DFT results

We ran r²SCAN on the 57Fe Mössbauer spectrum of Hf2Fe2Ir2GaAl (P-4m2) and found that its δ_IS (Fe, rel. to α-Fe) is 0.39 mm/s, its quadrupole splitting (QS) at the Fe site is 0.01 mm/s, its zz component of the Fe electric-field-gradient tensor in its principal axis system is 0.074 ×10²¹ V/m² and its (V_xx − V_yy)/V_zz at the Fe site is 0.89.